[r2SCAN meta-GGA] RbTcF5 (space group C2/c, no. 15): magnitude of CQ(Tc) = 58.1 MHz, maximum technetium nuclear quadrupole resonance (NQR) frequency = 9.69 MHz